Simulation summary

MgTiRu2 [P4/mmm, tetragonal] (lattice fixed to that of MgVRu2) was studied in r2SCAN meta-GGA, where its product of resistivity and electron mean free path in the ab plane equals 7.264 10⁻¹⁶ Ω m² and its product of resistivity and electron mean free path along the c direction equals 6.267 10⁻¹⁶ Ω m².
Within r2SCAN meta-GGA, NiRhPtZn [I-4m2, tetragonal] is found to have a PDOS(EF) of nickel 3d orbitals per eV per atom of Ni of 0.55, a PDOS(EF) of rhodium 4d orbitals per eV per atom of Rh of 0.68, a PDOS(EF) of platinum 5d orbitals per eV per atom of Pt of 0.31 and a PDOS(EF) of zinc 3d orbitals per eV per atom of Zn of 0.015.